Simulation summary

r2SCAN predicts that Ga₂Ir₃Nb (space group P4/mmm) has a principal EFG component Vzz at the Nb site of 0.93 ×10²¹ V/m², an asymmetry parameter η of the Nb EFG tensor of 0.00, a magnitude of e²qQ/h at the Nb site of 7.20 MHz, a highest Nb NQR frequency of 1.20 MHz, a principal EFG component Vzz at the Ga site of -1.28 ×10²¹ V/m² and an asymmetry parameter η of the Ga EFG tensor of 0.00.
r2SCAN gives Co₂YAs₂ (space group P4/nmm) an average interband ε₂ between 800 and 2500 nm of 24.
r2SCAN+rVV10 gives Y₄GeTe₄ (space group C2/m) a stiffness matrix element C44 of 27.3 GPa, a stiffness matrix element C55 of 28.3 GPa, a stiffness matrix element C66 of 40.8 GPa, a stiffness matrix element C15 of -1.2 GPa, a stiffness matrix element C25 of -5.8 GPa and a stiffness matrix element C35 of 16.9 GPa.
r2SCAN with HSE06 band edges predicts that a W/AlP(110) Schottky contact (remark: this method failed a lab check: a barrier's change between two contacts on one III–V crystal; this method failed a lab check: a barrier's change between two nitrides or other such compounds on Si or Ge) has a φBn of 0.292 eV and a φBp of 1.97 eV.
MACE-MPA-0 (machine-learned potential) gives TlSbTeO₆ (space group P312) a C44 of 11.27 GPa, a Poisson's ratio from the Hill-averaged bulk and shear moduli of 0.303, a longitudinal sound velocity vl (polycrystalline) of 3.831 km s⁻¹, a S-wave velocity of the polycrystalline material of 2.038 km s⁻¹ and an elastic Debye temperature θD of 262.1 K.
r2SCAN gives Ga₂Pd₈Se (space group C2/m) a computed band gap Eg of 0.00 eV.
r2SCAN gives MnWNb₂ (space group Fm3̄m) a Nb 4d partial density of states at the Fermi level per eV per Nb atom of 0.51, a W 5d partial density of states at the Fermi level per eV per W atom of 0.36 and a Mn 3d partial density of states at the Fermi level per eV per Mn atom of 0.70.
r2SCAN with HSE06 band edges gives interstitial Ge in Mg2GeO4 (space group Pnma) a (+3/+2) CTL above the VBM of 1.93 eV, a (+3/+2) CTL below the CBM of 3.55 eV, a (+2/0) CTL above the VBM of 4.21 eV and a (+2/0) CTL below the CBM of 1.26 eV.
r2SCAN gives Y2CdGe2 (space group P4/mbm) a minimum Ge–Ge interatomic distance of 2.50 Å, a shortest Cd–Ge bond length of 2.90 Å and a shortest Y–Ge bond length of 2.94 Å.
r2SCAN gives MnCr₄V₅ (space group P4/mmm) a TMF of 2440 K, a Weiss temperature θW of -3720 K and a width of the magnon spectrum of 803 meV.
HSE06 gives CuAuSc₂ (space group Fm3̄m) a lowest zone-center optical phonon frequency (negative if imaginary) of 57.80 cm^-1.
HSE06 gives C4H6N2OS (space group P212121) a computed smallest direct gap of 4.95 eV and a computed Eg^SOC of 4.94 eV.